Calculated properties

Q: What does r²SCAN give for Mg5AgIn8 intermetallic in I-4, #82?
A: The energy above hull is 75 meV/atom, the cohesive energy is 2.23 eV/atom, the states at Fermi level is 0.34 per eV per atom, the unenhanced Sommerfeld coefficient is 11.3 mJ/(mol K²) and the density is 5.68 g/cm³.

Task: estimate the r²SCAN result for ZrMoAl6 intermetallic in P4/mmm, #123.
Answer: energy above hull 27 meV/atom, cohesive energy 4.52 eV/atom, states at Fermi level 0.29 per eV per atom, unenhanced Sommerfeld coefficient 5.52 mJ/(mol K²) and density 4.52 g/cm³

Task: estimate the r²SCAN result for Au8Al3 with 13 of 32 Au atoms replaced by Pt (remark: it fails the test of stability).
Answer: volume change on forming from the elements -1.49 %, heat of formation -0.490 eV/atom and energy above competing phases 0.12 eV/atom

Q: What does r²SCAN give for Zr2PtGa2 intermetallic in C2/m, #12?
A: The energy above hull is 62 meV/atom, the cohesive energy is 5.42 eV/atom, the states at Fermi level is 0.77 per eV per atom, the unenhanced Sommerfeld coefficient is 9.05 mJ/(mol K²), the density is 9.37 g/cm³ and the formation energy with spin-orbit coupling is -0.875 eV/atom.